DFT results

When orthorhombic ZnZr3P (Cmcm, No. 63) is calculated with PET-MAD-S 1.6 (machine-learned potential) (remark: doubtful: it relaxed to a cell whose proportions differ from the given one's by over 8%), the Hill-averaged shear modulus GH is 50.38 GPa, the E_Hill is 132.0 GPa, the isotropic Poisson ratio (VRH) is 0.310, the polycrystalline longitudinal sound velocity is 5.462 km/s, the S-wave velocity of the polycrystalline material is 2.866 km/s and the Debye temperature from elastic constants is 351.4 K.
We ran CHGNet 0.3.0 (machine-learned potential) on vacancy-ordered double perovskite Cs2TeCl6 and found that its Hill-averaged shear modulus GH is 2.24 GPa, its E_Hill is 6.07 GPa, its C11 is 10.08 GPa, its C12 is 5.47 GPa, its C44 is 2.19 GPa and its isotropic Poisson ratio (VRH) is 0.356.